Sn (100) on top of BaO-terminated BaSnO3 (001) by r²SCAN+rVV10 with HSE06 band edges => Schottky barrier Φ_n -0.54 eV
Cs2MnGeCl6 (Fm-3m, no. 225) by HSE06 => calculated minimum vertical gap between the valence and conduction bands 3.56 eV